First-principles data

We ran r2SCAN+rVV10 on Ta2C(01−12) covered by W(110) and found that its W_sep is 4.34 J m⁻², its adhesion work (no more than twice the surface energy of the metal) is 4.34 J m⁻², its contact angle (CA) is 83.7 degrees and its separation between the metal and substrate slabs is 2.07 Å.
When Hf2S(0001) on top of BiTaO4(010) is calculated with r2SCAN+rVV10 (remark: this method failed a lab check: work of separation), the W_sep is 2.99 J m⁻².
We ran r2SCAN+rVV10 on C2/m AlNbO4(20-1) on Fm-3m CaF2(110) and found that its W_sep is 0.457 J m⁻², its d_min (film–substrate) is 2.18 Å and its interface dipole potential is 1.20 eV.
We ran r2SCAN+rVV10 on monoclinic MoTe2(001) on top of Bi(01-12) and found that its W_sep is 0.41 J m⁻², its d_min (film–substrate) is 3.51 Å and its contact potential difference Φ(MoTe2) − Φ(Bi) is 0.54 eV.